Computed values

Compound  Functional  Remark  Calculated gap without tail states [eV]
amorphous GeSbTeSe (atomic ratio Ge:Sb:Te:Se = 23:22:19.2:35.8)  HSE06  a learned potential made the glass  1.593
amorphous GaGeSiTe (atomic ratio Ga:Ge:Si:Te = 7:8:10:75)  HSE06  a learned potential made the glass  1.331
amorphous As58Se42  HSE06  a learned potential made the glass  1.920